Simulation summary

Formula; Theory; Remark; VBO (film − the substrate) [eV]; CBO (film − the substrate) [eV]
AgInSe2(110) (I-42d) deposited on AgInS2(110) (I-42d), fit 2; r²SCAN+rVV10 with HSE06 band edges; not checked against measurements; 0.51; -0.06